Calculated properties

formula, space group, theory, average Bader volume of V [Å3], average Bader volume of Co [Å3], average Bader volume of Ni [Å3]
V3CoNi12, No. 123, r2SCAN, 9.0, 10.6, 11.3